AgAl3As2Se2 in P-4m2, (114) surface, ending in AgAl3As2Se2 over AgAl3As2Se2, from the bulk band edges by r²SCAN => surface ionization energy 5.47 eV